orthorhombic Ba3 I2 O5 W1 (Cmcm, no. 63) | DFT-r2SCAN | mean Bader charge on barium atoms 1.58 e | mean Bader charge on tungsten atoms 2.97 e | mean Bader charge on oxygen atoms -1.24 e | mean Bader charge on iodine atoms -0.76 e
tetragonal As1 Cu3 S4 (I-42m, no. 121), O<sub>S</sub> defect, 1 of 16 replaced | DFT-PBEsol | D(E) averaged from about 0.4 eV below to about 0.4 eV above E<sub>F</sub> 0.253 states/eV per atom
monoclinic Ba2 S2 Se2 Si1 (P2<sub>1</sub>/m, no. 11) | r2SCAN+rVV10 | m*<sub>DOS</sub> (electrons) 2.3 m0 | N<sub>c</sub> at 300 K 8.6e+19 cm⁻³ | energy separation to the next conduction band 0.00 eV | hole mass 1.5 m0 | hole DOS mass m<sub>dh</sub> 2.4 m0 | valence-band effective DOS at 300 K 9.5e+19 cm⁻³
trigonal Al8 Mo1 Ni1 Ta2 (P3m1, no. 156) | DFT-r2SCAN | formation energy -0.30 eV/atom